DFT results

Si₂SbH (Pnma)
functional: r2SCAN+D4
unit cell volume (16 atoms): 342.2 Å³
volume per atom: 21.39 Å³

Hf₃TiS₈ (I4̄2m)
functional: GGA-PBE
unit-cell volume: 487.0 Å³
number of formula units Z: 2

CdZnSiTe₄ (Ama2)
functional: PET-OMat-S (machine-learned potential)
cell volume (28 atoms): 943.5 Å³

Li₂PoCl₆ (P3̄1m)
functional: r²SCAN
unit cell volume: 208.6 Å³
number of atoms in the cell: 9

Pb2SSe (R-3m)
functional: GGA-PBE
cell volume V (hexagonal axes): 341.1 Å³
number of formula units Z: 3
volume per atom: 28.42 Å³

Ba₃IrO₅ (C2/c)
functional: r2SCAN+rVV10
volume of the unit cell (Z = 12): 1796 Å³

MgZn₃O₄ (Cm)
functional: r2SCAN+rVV10
unit cell volume: 187.4 Å³
number of atoms in the cell: 16

Pd₅AlI₂ (I4/mmm)
functional: r2SCAN+rVV10
cell volume V: 324.2 Å³
number of formula units Z: 2

MgAgZn₂Se₄ (I4̄2m)
functional: HSE
unit-cell volume: 395.2 Å³
number of formula units Z: 2
volume per atom: 24.70 Å³

Li₂TaVO₆ (R3)
functional: CHGNet 0.3.0+D3(BJ) (machine-learned potential)
volume of the conventional unit cell (hexagonal axes): 310.5 Å³
number of atoms in the cell: 30

BaCaSi₄ (P3̄m1)
functional: GGA-PBEsol
volume of the conventional unit cell (6 atoms): 135.5 Å³

CdAlBiSe (R3m)
functional: PET-OMAD-S (machine-learned potential)
volume of the unit cell (hexagonal axes, 12 atoms): 358.6 Å³

Li2CdSnTe4 (I-4)
functional: HSE
unit cell volume (16 atoms): 531.8 Å³

Hf₄TiCr (Amm2)
functional: GGA-PBEsol
volume of the unit cell: 227.5 Å³
number of atoms in the cell: 12
volume per atom: 18.96 Å³

Ru₇Rh₃ (P6̄m2)
functional: LDA
volume of the unit cell: 131.3 Å³
number of atoms in the cell: 10

BiSb (P4/mmm)
functional: r2SCAN+rVV10
cell volume (Z = 1): 63.54 Å³

WSi2C3 (P3m1)
functional: PET-OMAD-S (machine-learned potential)
unit cell volume (6 atoms): 66.66 Å³

BN (F-43m)
functional: r²SCAN
conventional cell volume (Z = 4): 47.18 Å³
volume per atom: 5.897 Å³

YNbO₄ (Cmmm)
functional: PET-OMat-S (machine-learned potential)
volume of the conventional unit cell: 163.9 Å³
number of atoms in the cell: 12

IrGaS (Pmn2₁)
functional: GGA-PBEsol
conventional cell volume (Z = 2): 95.64 Å³
volume per atom: 15.94 Å³

MoMnB2 (Amm2)
functional: r²SCAN
unit cell volume (Z = 2): 76.56 Å³

Tl₃TaO₄ (P6₃/m)
functional: r2SCAN+rVV10
unit cell volume (Z = 2): 372.5 Å³

Y₂CuGe₄ (P1̄)
functional: r²SCAN
volume of the conventional unit cell: 275.4 Å³
number of atoms in the cell: 14

BiVO₄ (P2₁/c)
functional: r²SCAN
unit-cell volume: 355.9 Å³
number of formula units Z: 4
volume per atom: 14.83 Å³

Eu3Sm2Sn3 (P63/mcm)
functional: PBE+U
unit cell volume: 543.5 Å³
number of atoms in the cell: 16
volume per atom: 33.97 Å³

TaW₃Si₈ (C2/m)
functional: PET-OMAD-S (machine-learned potential)
cell volume (24 atoms): 326.8 Å³
volume per atom: 13.62 Å³

Pt2AuSn4 (R-3m)
functional: r²SCAN
unit-cell volume (hexagonal axes, 21 atoms): 463.1 Å³

TiAgCuAl (P4mm)
functional: EAM (force field)
unit-cell volume: 64.53 Å³
number of formula units Z: 1

Ba₂Ag₄SnGe₃ (Amm2)
functional: GGA-PBEsol
cell volume: 461.6 Å³
number of formula units Z: 2
volume per atom: 23.08 Å³

TaNb3V6Al2 (R3m)
functional: BEEF-vdW
volume of the conventional unit cell (hexagonal axes): 553.4 Å³
number of formula units Z: 3
volume per atom: 15.37 Å³

PtAl₅ (I4/mcm)
functional: LDA
conventional cell volume (Z = 4): 395.1 Å³
volume per atom: 16.46 Å³

BaSr3Pt4In8 (Cm)
functional: GGA-PBEsol
conventional cell volume: 777.6 Å³
number of atoms in the cell: 32